| formula | case | method | charge gap of the paramagnetic DMFT solution [eV] | m*/m_band (DMFT) | DMFT-calculated electronic heat capacity coefficient per f.u. [mJ/(mol K²)] | largest dynamically screened local magnetic moment along a single axis in the paramagnetic phase (DMFT) [Bohr magnetons] | max. local √⟨m_z²⟩ (DMFT) [Bohr magnetons] |
|---|---|---|---|---|---|---|---|
| sederholmite (NiSe) | double counting: following, kelvin: 600 | PBEsol+DMFT at 600 K, paramagnetic | 0.0 | 1.5 | 4.8 | 0.2 | 1.06 |